Simulation summary

With MS-PBEl, we obtain for VWTi2Si4 in Pmm2 (remark: doubtful: it includes the strain energy of another functional's geometry) a heat of formation of -0.30 eV per atom.
Calculations on CuIr7 in Fm-3m with HSE06 yield a heat of formation of 0.09 eV per atom.
With r2SCAN, we obtain for Tb2CuGe6 in Amm2 a heat of formation of -0.46 eV per atom.
With WC, we obtain for TlNbO3 in R3m a heat of formation of -2.12 eV per atom.
With r²SCAN+rVV10, we obtain for K3TaSe4 in Pmn2_1 a heat of formation of -1.22 eV per atom.
Calculations on BaCrMoTe4 in P-1 with r2SCAN yield a heat of formation of -0.80 eV per atom.
With r2SCAN, we obtain for Sr4Pd4O11 in Pm a heat of formation of -1.60 eV per atom.
With PET-OMat-S (machine-learned potential), we obtain for CaHf2Ir2 in I4/mmm a heat of formation of -0.78 eV per atom.
With MACE-MPA-0 (machine-learned potential), we obtain for C15b MgCu4Sn a heat of formation of -0.12 eV per atom.
With PBEsol, we obtain for YPd3Ga4 in P4/mmm a heat of formation of -0.63 eV per atom.
With MS0, we obtain for Rb2LiMoF6 in Fm-3m a heat of formation of -2.75 eV per atom.
Calculations on HfMnCoRh in F-43m with LDA (remark: doubtful: it includes the strain energy of another functional's geometry) yield a heat of formation of -0.25 eV per atom.
Calculations on SiC in Ama2 with HSE06 yield a heat of formation of 0.82 eV per atom. Experimentally, SiC (β, F-43m) has a formation enthalpy of -65 kJ/mol (298.15 K).
Calculations on Ba7PtAu3 in Cm with r2SCAN yield a heat of formation of -0.59 eV per atom.
Calculations on Ti3Ru4Al in Pmmm with LDA (remark: doubtful: it includes the strain energy of another functional's geometry) yield a heat of formation of -0.76 eV per atom.
Calculations on TaHfMo2P4 in Pmm2 with HSE06 yield a heat of formation of -0.94 eV per atom.
Calculations on La2MnAgN in P4/mmm with r2SCAN yield a heat of formation of -0.72 eV per atom.
With r²SCAN+rVV10, we obtain for PuSbI6 in C2 a heat of formation of -0.88 eV per atom.
With PET-MAD-S 1.6 (machine-learned potential), we obtain for V2W in P-3m1 a heat of formation of -0.10 eV per atom.
With PBEsol, we obtain for MnFe in P4/mmm (remark: doubtful) a heat of formation of 0.02 eV per atom.
With PBEsol, we obtain for Ta2Co3Al in P4/mmm a heat of formation of -0.32 eV per atom.
With r2SCAN, we obtain for PtZn2Ga8 in C2/m a heat of formation of -0.08 eV per atom.
With LDA, we obtain for Zn6SSe2Te3 in Pm a heat of formation of -0.43 eV per atom.
With r²SCAN+rVV10, we obtain for Cs3NbPoS3 in R3m a heat of formation of -1.29 eV per atom.